First-principles data

formula	symmetry	case	functional	harmonic vibrational heat capacity at 298 K calculated with r2SCAN [J/(mol K)]
LaYCu6Ga4Rh4O24	P23	element: Y	r2SCAN, harmonic, at constant volume	744
Hg3BeSe4	I-42m	-	r2SCAN, harmonic, at constant volume	187.2
Mg2Zn3TeS4	I-4m2	-	r2SCAN, harmonic, at constant volume	226
Ba2Sc8Ni7Sb8S2	P-4m2	-	r2SCAN, harmonic, at constant volume	632